When SrMgPH (P-6m2) is calculated with PBEsol, the bulk modulus is 55 GPa.

When KAg₂PSe₄ (I4̄2m, no. 121) is calculated with PBEsol, the calculated smallest direct gap is 0.834 eV.

When Ba₃SrRe₂O₉ (P6₃/m, no. 176) is calculated with r2SCAN, the formation energy is -2.6 eV/atom.

When Nd₃Au₃Bi₄ (211) (I4̄3d, no. 220) (top layer Au, then Bi, from the bulk band edges) is calculated with r²SCAN+rVV10 (remark: 4f levels left out), the surface electron affinity is 4.2 eV.